crystal	space group	method	N 2p PDOS per atom integrated over occupied states	N 2p-band center vs. VBM (occupied states) [eV]
C24H20N6O2	P-1	r2SCAN+rVV10	3.4	-4.22